## MoRh3–GaP (100) interface
r²SCAN with HSE06 band edges results
remark: this method failed its lab check
Schottky barrier height for electrons: 1.29 eV
Schottky barrier height for holes: 0.95 eV

## cubic Au (111)/orthorhombic InSbS3 (001) interface
r²SCAN+rVV10 with HSE06 band edges results
remark: this method failed a lab check: a barrier's change between two metals on one substrate
Schottky barrier height for electrons: 0.490 eV
Schottky barrier height for holes: 1.66 eV